First-principles data

Zr2Pd2In (P42/mnm) by DFT-r2SCAN → Im ε_inter at ħω = 0.5 eV 53, Im ε_inter at ħω = 0.75 eV 38, Im ε_inter at ħω = 1 eV 35, Im ε_inter at ħω = 1.25 eV 33, Im ε_inter at ħω = 1.5 eV 27, Im ε_inter at ħω = 2 eV 25
tetragonal FeNiRh2 (#139) by DFT-r2SCAN → Im ε_inter at ħω = 0.5 eV 125, Im ε_inter at ħω = 0.75 eV 117, Im ε_inter at ħω = 1 eV 100, Im ε_inter at ħω = 1.25 eV 65, Im ε_inter at ħω = 1.5 eV 51, Im ε_inter at ħω = 2 eV 37
hexagonal HoCo6Ge6 (#191) by DFT-r2SCAN → Im ε_inter at ħω = 3 eV 14, Im ε_inter at ħω = 5 eV 14
cubic La12Ni6In (#204) by DFT-r2SCAN → Im ε_inter at ħω = 0.5 eV 76, Im ε_inter at ħω = 0.75 eV 63, Im ε_inter at ħω = 1 eV 51, Im ε_inter at ħω = 1.25 eV 38, Im ε_inter at ħω = 1.5 eV 26, Im ε_inter at ħω = 2 eV 17
cubic Ba2InZrO6 (#225) by DFT-r2SCAN → Im ε_inter at ħω = 0.5 eV 6.0, Im ε_inter at ħω = 0.75 eV 1.8, Im ε_inter at ħω = 1 eV 2.1, Im ε_inter at ħω = 1.25 eV 0.48, Im ε_inter at ħω = 1.5 eV 0.58, Im ε_inter at ħω = 2 eV 0.28
tetragonal MgIrSn4 (#140) by DFT-r2SCAN → Im ε_inter at ħω = 3 eV 22, Im ε_inter at ħω = 5 eV 9.5
orthorhombic ZrGeSi (#63) by DFT-r2SCAN → Im ε_inter at ħω = 3 eV 22, Im ε_inter at ħω = 5 eV 13
rhombohedral La3Ag2Al7 (#166) by DFT-r2SCAN → Im ε_inter at ħω = 3 eV 15, Im ε_inter at ħω = 5 eV 8.0